DFT results

- tetragonal Pd2PbO4 in I41/a: r²SCAN Fermi-level density of states 0.45 per eV per atom
- tetragonal BiSn2Au4Sb in I4/mmm: r²SCAN Fermi-level density of states 0.46 per eV per atom
- Y4C in P-3m1: r²SCAN Fermi-level density of states 0.67 per eV per atom
- 1T-Ta2CS2: r²SCAN+rVV10 Fermi-level density of states 0.26 per eV per atom
- orthorhombic Au4AgV in Pmmm: r²SCAN Fermi-level density of states 0.44 per eV per atom
- rhombohedral AuAgPt2Sc4 in R-3m: r²SCAN Fermi-level density of states 0.65 per eV per atom
- rhombohedral Zn7Mg6 in R-3m: r²SCAN Fermi-level density of states 0.29 per eV per atom
- orthorhombic Zn4YCa2Si4 in Immm: r²SCAN Fermi-level density of states 0.32 per eV per atom
- monoclinic Sn2NpTl3S6 in C2/m: r²SCAN+rVV10 Fermi-level density of states 0.40 per eV per atom
- rhombohedral Rh9MoV2 in R3m: r²SCAN Fermi-level density of states 0.60 per eV per atom
- monoclinic Al3Ir2Y2 in C2/m: r²SCAN Fermi-level density of states 0.46 per eV per atom
- monoclinic Ga3V2Hf4C3 in C2/c: r²SCAN Fermi-level density of states 0.37 per eV per atom
- SrAu4In4 in P42/nmc: r²SCAN Fermi-level density of states 0.38 per eV per atom
- tetragonal Ru4FeSc3 in P4/mmm: r²SCAN Fermi-level density of states 0.73 per eV per atom
- tetragonal YLa4Te5 in I4/mmm: r²SCAN+rVV10 Fermi-level density of states 0.65 per eV per atom
- orthorhombic Al3Ba in Pmma: r²SCAN Fermi-level density of states 0.29 per eV per atom
- millerite (NiS): r²SCAN Fermi-level density of states 0.38 per eV per atom
- orthorhombic Sn2RhNi in Pmc21: r²SCAN Fermi-level density of states 0.37 per eV per atom
- TiMn5Co6 in Immm: r²SCAN Fermi-level density of states 0.60 per eV per atom
- tetragonal AlAu2Cu4 in I4/mmm: r²SCAN Fermi-level density of states 0.28 per eV per atom
- tetragonal Pd5ScS in P4/mmm: r²SCAN Fermi-level density of states 0.55 per eV per atom
- tetragonal Pt3IrNi12 in P4/mmm: r²SCAN Fermi-level density of states 1.26 per eV per atom
- CaPd3Si2 in C2/m: r²SCAN Fermi-level density of states 0.40 per eV per atom
- tetragonal Zn2Ni3Ti in P4/mmm: r²SCAN Fermi-level density of states 0.46 per eV per atom